r²SCAN+SOC gives MgCrB4 in Immm a magnetocrystalline anisotropy coefficient of 0.23 MJ/m³ and a MAE of 0.072 meV per magnetic atom.